First-principles data

sodium zinc arsenate (P63) was studied in r²SCAN, where its heat of formation equals -1.70 eV atom⁻¹.
Ta2Nb2Si2C3 (P63/mmc) was studied in r²SCAN, where its heat of formation equals -0.51 eV atom⁻¹.
Fe4CeB4 (P42/n) was studied in r²SCAN, where its heat of formation equals -0.31 eV atom⁻¹.
KHo(CO3)2 (C2/c) was studied in r²SCAN, where its heat of formation equals -2.34 eV atom⁻¹.
Within RPA@r2SCAN, NaScOsH6 (F-43m) is found to have a heat of formation of -0.41 eV atom⁻¹.
Zn2HgCd2S5 (R3m) was studied in optB86b-vdW (remark: doubtful: it includes the strain energy of another functional's geometry), where its heat of formation equals -0.65 eV atom⁻¹.
NbTaS (P4mm) was studied in rVV10, where its heat of formation equals -0.66 eV atom⁻¹.
Pb3CdSSeTe2 (Cm) was studied in HSE, where its heat of formation equals -0.51 eV atom⁻¹.